Computed values

Compound & Space group & Functional & Elongation of the equilibrium shape & Flatness of the equilibrium shape & Share of the equilibrium shape on its main form of face [%] & Mean surface energy of the equilibrium shape [J/m²] & Formation energy of a 5 nm particle [eV per atom] & Sphericity of the equilibrium shape \\
\hline
CsNa5Te3 & Cmcm & r2SCAN+rVV10 & 1.03 & 1.281 & 33 & 0.34 & -1.029 & 0.91 \\